First-principles data

YPtP in P6̄m2, hexagonal | PBEsol with spin–orbit coupling | ħω_p,a: 4.3 eV | plasma frequency ωp along c: 4.3 eV
Hf₂Au in I4/mmm, tetragonal | PBEsol with spin–orbit coupling | ħω_p,a: 3.8 eV | plasma frequency ωp along c: 3.4 eV
LiSr4Tm3Se8 in R-3m | DFT-r2SCAN | ħΩ_p: 3.3 eV | vF,rms: 0.69 ×10⁶ m/s | N_↑(EF) + N_↓(EF): 0.23 per eV per atom | dimensionless electron–phonon coupling (EPC) strength λ: 0.22 | electron-phonon coupling parameter for transport: 0.28 | phonon energy at which the cumulative transport electron-phonon coupling reaches half its total: 14 meV
BaCuSn₂ in Cmcm, orthorhombic | PBEsol with spin–orbit coupling | ħω_p,a: 4.2 eV | plasma energy ħω_p in the b direction: 2.5 eV | plasma frequency ωp along c: 4.5 eV
NiPdSi₂ in P2₁/m, monoclinic | DFT-r2SCAN | ħΩ_p: 5.2 eV | vF,rms: 0.68 ×10⁶ m/s | N_↑(EF) + N_↓(EF): 0.30 per eV per atom | dimensionless electron–phonon coupling (EPC) strength λ: 0.33 | electron-phonon coupling parameter for transport: 0.38 | phonon energy at which the cumulative transport electron-phonon coupling reaches half its total: 17 meV
Y₂PSe in R3̄m, rhombohedral | DFT-r2SCAN | ħΩ_p: 4.6 eV | vF,rms: 0.75 ×10⁶ m/s | N_↑(EF) + N_↓(EF): 0.34 per eV per atom | dimensionless electron–phonon coupling (EPC) strength λ: 0.28 | electron-phonon coupling parameter for transport: 0.34 | phonon energy at which the cumulative transport electron-phonon coupling reaches half its total: 18 meV
anticotunnite Mg₂Si | DFT-r2SCAN | ħΩ_p: 2.2 eV | vF,rms: 0.56 ×10⁶ m/s | ω_log: 18 meV | α²F(ω)/ω-weighted RMS phonon energy: 23 meV | EPC constant λ × second moment of the phonon energy ⟨ω²⟩: 130 meV² | phonon energy ħω where cumulative λ(ω) reaches λ/2: 19 meV
Bi₃Se₄ in R3̄m, rhombohedral | PBEsol with spin–orbit coupling | ħΩ_p: 3.0 eV | vF,rms: 0.51 ×10⁶ m/s | ω_log: 8.6 meV | α²F(ω)/ω-weighted RMS phonon energy: 11 meV | EPC constant λ × second moment of the phonon energy ⟨ω²⟩: 85 meV² | phonon energy ħω where cumulative λ(ω) reaches λ/2: 12 meV
ErCoC₂ in Amm2, orthorhombic | DFT-r2SCAN | ħΩ_p: 2.3 eV | vF,rms: 0.25 ×10⁶ m/s | N_↑(EF) + N_↓(EF): 0.36 per eV per atom | dimensionless electron–phonon coupling (EPC) strength λ: 0.28 | electron-phonon coupling parameter for transport: 0.30 | phonon energy at which the cumulative transport electron-phonon coupling reaches half its total: 32 meV
ThRuSi3 in I4mm | PBEsol with spin–orbit coupling | ħω_p,a: 3.4 eV | plasma frequency ωp along c: 3.8 eV
Li2In in Cmcm | DFT-r2SCAN | ħΩ_p: 5.4 eV | vF,rms: 0.91 ×10⁶ m/s | N_↑(EF) + N_↓(EF): 0.25 per eV per atom | dimensionless electron–phonon coupling (EPC) strength λ: 0.39 | electron-phonon coupling parameter for transport: 0.40 | phonon energy at which the cumulative transport electron-phonon coupling reaches half its total: 13 meV
HfCu₂P₂ in P3̄m1, trigonal | PBEsol with spin–orbit coupling | ħΩ_p: 2.9 eV | vF,rms: 0.63 ×10⁶ m/s | N_↑(EF) + N_↓(EF): 0.12 per eV per atom | dimensionless electron–phonon coupling (EPC) strength λ: 0.14 | electron-phonon coupling parameter for transport: 0.16 | phonon energy at which the cumulative transport electron-phonon coupling reaches half its total: 16 meV
SrMg₂Pt in Cmcm, orthorhombic | PBEsol with spin–orbit coupling | ħΩ_p: 3.7 eV | vF,rms: 0.50 ×10⁶ m/s | ω_log: 12 meV | α²F(ω)/ω-weighted RMS phonon energy: 17 meV | EPC constant λ × second moment of the phonon energy ⟨ω²⟩: 74 meV² | phonon energy ħω where cumulative λ(ω) reaches λ/2: 11 meV
ordered Ta₂W₀.₅Mo₀.₅ in P4/mmm, tetragonal | PBEsol with spin–orbit coupling | ħΩ_p: 6.7 eV | vF,rms: 0.55 ×10⁶ m/s | N_↑(EF) + N_↓(EF): 0.97 per eV per atom | dimensionless electron–phonon coupling (EPC) strength λ: 0.54 | electron-phonon coupling parameter for transport: 0.48 | phonon energy at which the cumulative transport electron-phonon coupling reaches half its total: 17 meV